First-principles data

hexagonal indium phosphite [P6$_{3}$/m], at a temperature of 300 K
functional: r2SCAN
median group velocity of heat-carrying phonons: 2.3 km s⁻¹

orthorhombic Ba$_{2}$InAlTe$_{5}$ [Cmc2$_{1}$], at a temperature of 300 K
functional: r²SCAN+rVV10
median v$_{g}$ of heat-carrying phonons along the κ$_{max}$ direction: 1.1 km s⁻¹
κ-weighted median phonon lifetime for transport along the most conductive direction: 4.0 ps

InTe [R3m], at 300 K
functional: r²SCAN+rVV10
median v$_{g}$ of heat-carrying phonons along the κ$_{max}$ direction: 1.2 km s⁻¹
κ-weighted median phonon lifetime for transport along the most conductive direction: 57 ps

LiAlP2S6 [C2/c], at 300 K
functional: r²SCAN+rVV10
median heat-carrier speed in the least thermally conductive direction: 1.9 km s⁻¹
median relaxation time τ of the heat carriers in the most thermally resistive direction: 24 ps

monoclinic In$_{2}$AlAsSe$_{3}$ [Cm], at a temperature of 600 K
functional: r²SCAN+rVV10
median v$_{g}$ of heat-carrying phonons along the κ$_{max}$ direction: 1.4 km s⁻¹
κ-weighted median phonon lifetime for transport along the most conductive direction: 9.0 ps

orthorhombic VPd$_{2}$ [Immm], at a temperature of 600 K
functional: r2SCAN
median v$_{g}$ of heat-carrying phonons along the κ$_{max}$ direction: 1.7 km s⁻¹
κ-weighted median phonon lifetime for transport along the most conductive direction: 2.6 ps

monoclinic Sr$_{2}$GaGeN [P2$_{1}$/m], at a temperature of 300 K
functional: r2SCAN
median v$_{g}$ of heat-carrying phonons along the κ$_{max}$ direction: 1.7 km s⁻¹
κ-weighted median phonon lifetime for transport along the most conductive direction: 11 ps

monoclinic chromium(III) iodide [C2/m], at a temperature of 300 K
functional: r²SCAN+U+rVV10
median v$_{g}$ of heat-carrying phonons along the κ$_{max}$ direction: 1.2 km s⁻¹
κ-weighted median phonon lifetime for transport along the most conductive direction: 16 ps

YSiTe3 [P-31m], at 600 K
functional: r²SCAN+rVV10
median heat-carrier speed in the least thermally conductive direction: 1.1 km s⁻¹
median relaxation time τ of the heat carriers in the most thermally resistive direction: 26 ps

tetragonal tantalum mononitride [I4$_{1}$md], at a temperature of 600 K
functional: r2SCAN
median heat-carrier speed in the least thermally conductive direction: 2.1 km s⁻¹
median relaxation time τ of the heat carriers in the most thermally resistive direction: 68 ps

orthorhombic CsNdCdTe$_{3}$ [Cmcm], at a temperature of 300 K
functional: r²SCAN+rVV10
median heat-carrier speed in the least thermally conductive direction: 0.73 km s⁻¹
median relaxation time τ of the heat carriers in the most thermally resistive direction: 14 ps

triclinic YPSe$_{2}$S$_{2}$ [P$\bar{1}$], at a temperature of 300 K
functional: r²SCAN+rVV10
median v$_{g}$ of heat-carrying phonons along the κ$_{max}$ direction: 1.8 km s⁻¹
κ-weighted median phonon lifetime for transport along the most conductive direction: 16 ps

rhombohedral LaCr$_{4}$Se$_{8}$ [R$\bar{3}$m], at a temperature of 300 K
functional: r2SCAN
median v$_{g}$ of heat-carrying phonons along the κ$_{max}$ direction: 1.5 km s⁻¹
κ-weighted median phonon lifetime for transport along the most conductive direction: 15 ps

monoclinic BaCu(SeO$_{3}$)$_{2}$ [C2/c], at a temperature of 300 K
functional: r2SCAN
median heat-carrier speed in the least thermally conductive direction: 1.2 km s⁻¹
median relaxation time τ of the heat carriers in the most thermally resistive direction: 6.1 ps

orthorhombic Yb(OH)$_{2}$Cl [Pnma], at a temperature of 300 K
functional: r²SCAN+rVV10
median heat-carrier speed in the least thermally conductive direction: 1.8 km s⁻¹

tetragonal NdZnSbO [P4/nmm], at a temperature of 600 K
functional: r2SCAN
median heat-carrier speed in the least thermally conductive direction: 1.7 km s⁻¹
median relaxation time τ of the heat carriers in the most thermally resistive direction: 13 ps

triclinic ScPSe$_{2}$S$_{2}$ [P$\bar{1}$], at a temperature of 600 K
functional: r²SCAN+rVV10
median heat-carrier speed in the least thermally conductive direction: 1.2 km s⁻¹
median relaxation time τ of the heat carriers in the most thermally resistive direction: 9.1 ps